crystal; space group; case; method; result
Gd3RbF10; P6_3mc; 300 K; r²SCAN; "cubic anharmonicity of the forces at classical thermal amplitudes as a percentage of the harmonic term 18; 4ph percentage of the scattering rate of heat-carrying modes 14; percentage of κ_lat carried by phonon coherences 29"
Sn3Ca4GeN8; R-3m; 300 K; r²SCAN; "cubic anharmonicity of the forces at classical thermal amplitudes as a percentage of the harmonic term 12; 4ph percentage of the scattering rate of heat-carrying modes 16"
Na3FeP2O8; C2/c; 300 K; r2SCAN+U; "cubic anharmonicity of the forces at classical thermal amplitudes as a percentage of the harmonic term 14; 4ph percentage of the scattering rate of heat-carrying modes 25; percentage of κ_lat carried by phonon coherences 35"
Li3BS3; Pnma; 600 K; r²SCAN; "cubic anharmonicity of the forces at classical thermal amplitudes as a percentage of the harmonic term 28; 4ph percentage of the scattering rate of heat-carrying modes 22; percentage of κ_lat carried by phonon coherences 22"
RhCoCa3O6; P-1; 300 K; r2SCAN+U; "cubic anharmonicity of the forces at classical thermal amplitudes as a percentage of the harmonic term 16; 4ph percentage of the scattering rate of heat-carrying modes 14; percentage of κ_lat carried by phonon coherences 37"
ZnNiP2O7; P-1; at 600 K; r2SCAN+U; "cubic anharmonicity of the forces at classical thermal amplitudes as a percentage of the harmonic term 18; 4ph percentage of the scattering rate of heat-carrying modes 16; percentage of κ_lat carried by phonon coherences 29"
BaZrTeO6; P-31c; at 600 K; r²SCAN; "cubic anharmonicity of the forces at classical thermal amplitudes as a percentage of the harmonic term 20; 4ph percentage of the scattering rate of heat-carrying modes 14; percentage of κ_lat carried by phonon coherences 17"
NiPt2O6; P-31m; at 300 K; r2SCAN+U; "cubic anharmonicity of the forces at classical thermal amplitudes as a percentage of the harmonic term 13; 4ph percentage of the scattering rate of heat-carrying modes 5; percentage of κ_lat carried by phonon coherences 1"
Ti2Pd3; Cmcm; at 600 K; r²SCAN; "cubic anharmonicity of the forces at classical thermal amplitudes as a percentage of the harmonic term 26; 4ph percentage of the scattering rate of heat-carrying modes 18; percentage of κ_lat carried by phonon coherences 23"
TiS3; P2_1/m; 300 K; r2SCAN+rVV10; "cubic anharmonicity of the forces at classical thermal amplitudes as a percentage of the harmonic term 17; 4ph percentage of the scattering rate of heat-carrying modes 11; percentage of κ_lat carried by phonon coherences 2"
Ba3Si2B6O16; P-1; 600 K; r²SCAN; "cubic anharmonicity of the forces at classical thermal amplitudes as a percentage of the harmonic term 17; 4ph percentage of the scattering rate of heat-carrying modes 17; percentage of κ_lat carried by phonon coherences 33"
AlPoBr; P2_1/c; 600 K; r2SCAN+rVV10; "cubic anharmonicity of the forces at classical thermal amplitudes as a percentage of the harmonic term 26; 4ph percentage of the scattering rate of heat-carrying modes 26; percentage of κ_lat carried by phonon coherences 18"
Sr3TeSe2; P-3m1; 300 K; r2SCAN+rVV10; "cubic anharmonicity of the forces at classical thermal amplitudes as a percentage of the harmonic term 20; 4ph percentage of the scattering rate of heat-carrying modes 16; percentage of κ_lat carried by phonon coherences 2"
Na4P2S6; C2/m; 300 K; r²SCAN; "cubic anharmonicity of the forces at classical thermal amplitudes as a percentage of the harmonic term 18; 4ph percentage of the scattering rate of heat-carrying modes 13; percentage of κ_lat carried by phonon coherences 17"
AlFe4VSi2; R-3m; 600 K; r²SCAN; "cubic anharmonicity of the forces at classical thermal amplitudes as a percentage of the harmonic term 14; 4ph percentage of the scattering rate of heat-carrying modes 13; percentage of κ_lat carried by phonon coherences 1"
NiGeF6; R-3; 300 K; r2SCAN+U; "cubic anharmonicity of the forces at classical thermal amplitudes as a percentage of the harmonic term 16; 4ph percentage of the scattering rate of heat-carrying modes 10; percentage of κ_lat carried by phonon coherences 3"
LaAl3B4O12; R32; 600 K; r²SCAN; "cubic anharmonicity of the forces at classical thermal amplitudes as a percentage of the harmonic term 16; 4ph percentage of the scattering rate of heat-carrying modes 15; percentage of κ_lat carried by phonon coherences 20"
Li3AlB2O6; P-1; 600 K; r²SCAN; "cubic anharmonicity of the forces at classical thermal amplitudes as a percentage of the harmonic term 20; 4ph percentage of the scattering rate of heat-carrying modes 21; percentage of κ_lat carried by phonon coherences 33"
Er2O2S; P-3m1; 600 K; r²SCAN; "cubic anharmonicity of the forces at classical thermal amplitudes as a percentage of the harmonic term 20; 4ph percentage of the scattering rate of heat-carrying modes 8; percentage of κ_lat carried by phonon coherences 2"
BiCaO3; R3; 600 K; r²SCAN; "cubic anharmonicity of the forces at classical thermal amplitudes as a percentage of the harmonic term 26; 4ph percentage of the scattering rate of heat-carrying modes 11; percentage of κ_lat carried by phonon coherences 25"
GaCd2CuS4; Cm; 300 K; r²SCAN; "cubic anharmonicity of the forces at classical thermal amplitudes as a percentage of the harmonic term 22; 4ph percentage of the scattering rate of heat-carrying modes 23; percentage of κ_lat carried by phonon coherences 5"
Zr2HfS6; C2/m; 300 K; r2SCAN+rVV10; "cubic anharmonicity of the forces at classical thermal amplitudes as a percentage of the harmonic term 17; 4ph percentage of the scattering rate of heat-carrying modes 7; percentage of κ_lat carried by phonon coherences 2"
LiTa3O8; P21/c; at 600 K; r²SCAN; "cubic anharmonicity of the forces at classical thermal amplitudes as a percentage of the harmonic term 20; 4ph percentage of the scattering rate of heat-carrying modes 10; percentage of κ_lat carried by phonon coherences 39"
AlTi3; P6_3/mmc; 300 K; r²SCAN; "cubic anharmonicity of the forces at classical thermal amplitudes as a percentage of the harmonic term 12; 4ph percentage of the scattering rate of heat-carrying modes 4; percentage of κ_lat carried by phonon coherences 2"
ZnBiO3; R3; 300 K; r²SCAN; "cubic anharmonicity of the forces at classical thermal amplitudes as a percentage of the harmonic term 17; 4ph percentage of the scattering rate of heat-carrying modes 12; percentage of κ_lat carried by phonon coherences 28"
CoLiK2H6; P-3m1; 300 K; r²SCAN; "cubic anharmonicity of the forces at classical thermal amplitudes as a percentage of the harmonic term 20; percentage of κ_lat carried by phonon coherences 2"
M'-TaEuO4; -; 300 K; r²SCAN; "cubic anharmonicity of the forces at classical thermal amplitudes as a percentage of the harmonic term 15; 4ph percentage of the scattering rate of heat-carrying modes 4; percentage of κ_lat carried by phonon coherences 4"
Ru3Ti2As2; R3m; 600 K; r²SCAN; "cubic anharmonicity of the forces at classical thermal amplitudes as a percentage of the harmonic term 19; 4ph percentage of the scattering rate of heat-carrying modes 10; percentage of κ_lat carried by phonon coherences 4"
Li2VO2(PO4); Pna21; at 300 K; r²SCAN; "cubic anharmonicity of the forces at classical thermal amplitudes as a percentage of the harmonic term 14; percentage of κ_lat carried by phonon coherences 24"
SrO2; C2/c; 300 K; r²SCAN; "cubic anharmonicity of the forces at classical thermal amplitudes as a percentage of the harmonic term 24; 4ph percentage of the scattering rate of heat-carrying modes 23; percentage of κ_lat carried by phonon coherences 4"
MnCaSr3O6; R-3c; 300 K; r2SCAN+U; "cubic anharmonicity of the forces at classical thermal amplitudes as a percentage of the harmonic term 13; 4ph percentage of the scattering rate of heat-carrying modes 5; percentage of κ_lat carried by phonon coherences 7"
CrF4; C2/c; 300 K; r2SCAN+U+rVV10; "cubic anharmonicity of the forces at classical thermal amplitudes as a percentage of the harmonic term 17; 4ph percentage of the scattering rate of heat-carrying modes 14; percentage of κ_lat carried by phonon coherences 20"